Computed values

Crystal  Theory  Remark  Film's through-thickness static dielectric constant κ
cubic Mo(100) with a monoclinic HfZrO₄(001) overlayer  r2SCAN+rVV10  this method missed its lab check  19.8